Q: What does r2SCAN give for BaSiS3 (space group C2/m, monoclinic)?
A: The mean electron mass is 0.74 m_e.